We ran DFT (r2SCAN) on cubic MnCuZn₂ [Fm3̄m] and found that its Fermi-level density of states is 0.34 per eV per atom.